Computed values

Calculations on 2H-MoS2 (space group P63/mmc) with r²SCAN + SOC (remark: The undoped crystal's own electrons and holes change the coefficient by 10 μV/K or more up to 10¹⁸ per cm³ at 900 K, and the second set's often at heavier doping and lower temperature too. Those values hang on the gap, and on giving electrons and holes the same relaxation time. r2SCAN usually makes a gap too narrow. HSE06 gives these bands a gap of 1.42 eV) yield a undoped conductivity over relaxation time (600 K) of 0.00044 ×10¹⁸ per Ω m s and a undoped conductivity over relaxation time (900 K) of 0.022 ×10¹⁸ per Ω m s. Calculations on Sn-119 Moessbauer spectrometry of CaAu8Sn2 (space group Immm, No. 71) with r2SCAN meta-GGA yield an isomer shift against CaSnO3 or SnO2 (Sn) of 2.60 mm/s, a quadrupole splitting (Sn) of -0.41 mm/s, a field gradient Vzz (Sn) of 4.76 ×10²¹ V/m² and a field gradient's asymmetry (Sn) of 0.44. Calculations on Pb3GaCl7 (space group C2/m) with r²SCAN+rVV10 yield an electrons per atom (filled shells, Ga 4s) of 2.0, a band centre from the valence band top (filled shells, Ga 4s) of -2.92 eV, an electrons per atom (filled shells, Ga 4p) of 0.7, an electrons per atom (filled shells, Pb 6s) of 2.0, a band centre from the valence band top (filled shells, Pb 6s) of -5.95 eV and an electrons per atom (filled shells, Pb 6p) of 1.2. Calculations on NaBiMnSe3 (space group P21/m, No. 11) with r²SCAN+rVV10 yield a field gradient Vzz (Na) of 0.35 ×10²¹ V/m², a field gradient's asymmetry (Na) of 0.13, a quadrupole coupling size (Na) of 0.888 MHz, a highest NQR line (Na) of 0.445 MHz, a field gradient Vzz (Bi) of -14.6 ×10²¹ V/m² and a field gradient's asymmetry (Bi) of 0.26. With a dielectric-dependent hybrid + SOC, we obtain for β-Al0.75Ga1.25O3/β-Al0.25Ga1.75O3 on β-Al0.75Ga1.25O3(001) (remark: this method failed a lab check: barrier for holes) a hole barrier from the first layer into the second of -0.058 eV. Calculations on PmP3O9 (space group Cc, No. 9) with HSE06 hybrid DFT (remark: 4f levels left out) yield a calculated least direct gap of 7.57 eV. With r²SCAN+rVV10, we obtain for CuBSe2(110) deposited on Ba2ZnAs2(110) a work of separation of 0.50 J/m², a shortest distance across of 2.26 Å and an interface dipole of 1.84 eV. With r2SCAN meta-GGA, we obtain for Rh2Se3 (space group R-3, No. 148) a formation energy of -0.47 eV/atom. Calculations on Li3GdSb2 (space group P-3m1, No. 164) (at 600 K) with r2SCAN meta-GGA yield a lattice thermal conductivity of 2.2 W/(m K), an isotopically pure lattice thermal conductivity of 2.2 W/(m K), a lattice thermal conductivity in 100 nm grains of 1.7 W/(m K), a lattice thermal diffusivity of 1.2 mm²/s, an isochoric heat capacity of 1.87 MJ/(m³ K) and a heat capacity weighted anharmonic linewidth percent of frequency of 6.8. Calculations on a LaAlO3/CaTiO3 heterostructure on LSAT(001) with a dielectric-dependent hybrid + SOC (remark: this method failed a lab check: barrier for electrons) yield an electron barrier from the first layer into the second of -1.472 eV. With r2SCAN meta-GGA, we obtain for Ruddlesden–Popper Sr4Ru3O10 (space group Cmce, No. 64) a formation energy of -2.18 eV/atom. With r2SCAN meta-GGA, we obtain for Ba2Pd6SnGe (space group C2/m, No. 12) an interband ε2 (3 eV) of 9.3 and an interband ε2 (5 eV) of 4.4.